[PBEsol+DMFT] NbSeS [R3m], 1/1 superlattice: electronic specific-heat coefficient γ = 5.577 mJ/(mol K²)
[r2SCAN] Ta5Cu4Ge4 [I4/m]: energy above the convex hull = 0.0 meV/atom, cohesive energy of the solid = 5.73 eV atom⁻¹, electronic density of states at the Fermi level N(E_F) = 0.26 per eV per atom, bare electronic specific heat coefficient γ = 7.9 mJ/(mol K²), volumetric mass density = 12.5 g/cm^3, spin-orbit-corrected formation energy per atom = -0.285 eV atom⁻¹
[r2SCAN] YCoPd₂Ga₄ [R3̄m]: energy above the convex hull = 77 meV/atom, cohesive energy of the solid = 4.12 eV atom⁻¹, electronic density of states at the Fermi level N(E_F) = 0.36 per eV per atom, bare electronic specific heat coefficient γ = 6.80 mJ/(mol K²), volumetric mass density = 8.10 g/cm^3
[r2SCAN] Tm₅Pd₂In₄ [Pbam]: energy above the convex hull = 0.0 meV/atom, electronic density of states at the Fermi level N(E_F) = 0.53 per eV per atom, bare electronic specific heat coefficient γ = 13.8 mJ/(mol K²), volumetric mass density = 9.85 g/cm^3
[PBEsol+DMFT] NiAg [Pmma]: electronic specific-heat coefficient γ = 18.872 mJ/(mol K²)
[r2SCAN] ordered Hf₀.₅Ti₀.₅O₂ [I4₁/amd]: wavenumber of the lowest-lying optical phonon at the Brillouin zone centre (negative if imaginary) = 100.4 cm⁻¹, average linear thermal expansion coefficient at room temperature = 3.698 ×10⁻⁶ K⁻¹, thermodynamic Grüneisen parameter γ_th at room temperature = 0.926, constant-pressure heat capacity (Cp) at room temperature = 56.13 J/(mol K), standard entropy at 298.15 K = 60.03 J/(mol K)
[r2SCAN] TiNb₆Ga [Amm2]: energy above the convex hull = 76 meV/atom, cohesive energy of the solid = 5.87 eV atom⁻¹, electronic density of states at the Fermi level N(E_F) = 1.09 per eV per atom, bare electronic specific heat coefficient γ = 20.56 mJ/(mol K²), volumetric mass density = 7.99 g/cm^3
[r2SCAN] Y₄IrIn₃ [P4/mmm]: energy above the convex hull = 39 meV/atom, cohesive energy of the solid = 4.54 eV atom⁻¹, electronic density of states at the Fermi level N(E_F) = 0.47 per eV per atom, bare electronic specific heat coefficient γ = 8.80 mJ/(mol K²), volumetric mass density = 7.44 g/cm^3, spin-orbit-corrected formation energy per atom = -0.682 eV atom⁻¹
[PBEsol+DMFT] Y2Co3Ru3Ni4 [P6/mmm], 2 + 2 superlattice: electronic specific-heat coefficient γ = 79.90 mJ/(mol K²)
[r2SCAN] RhPSe [P2₁3]: phonon contribution to the entropy (T = 50 K) = 2.7 J/(mol K), phonon contribution to the entropy (T = 100 K) = 15.6 J/(mol K), phonon contribution to the entropy (T = 200 K) = 46.2 J/(mol K), phonon contribution to the entropy (T = 298 K) = 70.8 J/(mol K), phonon contribution to the entropy (T = 600 K) = 119.4 J/(mol K), phonon contribution to the entropy (T = 1000 K) = 156.9 J/(mol K)
[r2SCAN] ErCoSi [Pnma]: electronic density of states at the Fermi level N(E_F) = 0.65 per eV per atom, bare electronic specific heat coefficient γ = 4.59 mJ/(mol K²), volumetric mass density = 8.69 g/cm^3, non-4f contribution to the total magnetic moment = 0.00 μB per formula unit
[r2SCAN] Hf4Ni2Ga5 [P2/m]: energy above the convex hull = 108 meV/atom, cohesive energy of the solid = 4.96 eV atom⁻¹, electronic density of states at the Fermi level N(E_F) = 0.43 per eV per atom, bare electronic specific heat coefficient γ = 11.2 mJ/(mol K²), volumetric mass density = 10.61 g/cm^3, spin-orbit-corrected formation energy per atom = -0.515 eV atom⁻¹
[PBEsol+DMFT] MoGeSi [C2/c]: electronic specific-heat coefficient γ = 1.719 mJ/(mol K²)
[r2SCAN] Ti₈PtSn₂ [C2/m]: energy above the convex hull = 87 meV/atom, cohesive energy of the solid = 4.91 eV atom⁻¹, electronic density of states at the Fermi level N(E_F) = 0.88 per eV per atom, bare electronic specific heat coefficient γ = 22.8 mJ/(mol K²), volumetric mass density = 6.99 g/cm^3, spin-orbit-corrected formation energy per atom = -0.395 eV atom⁻¹
[r2SCAN] TiTa₅C₄ [C2/m]: energy above the convex hull = 77 meV/atom, cohesive energy of the solid = 8.20 eV atom⁻¹, electronic density of states at the Fermi level N(E_F) = 0.30 per eV per atom, bare electronic specific heat coefficient γ = 7.0 mJ/(mol K²), volumetric mass density = 13.15 g/cm^3, spin-orbit-corrected formation energy per atom = -0.711 eV atom⁻¹
[r²SCAN, quasi-harmonic to first order, at constant pressure, with the electrons' part, if any] LaRh2P2 [P4/nmm]: heat capacity at constant pressure at room temperature (r2SCAN) = 119.0 J/(mol K)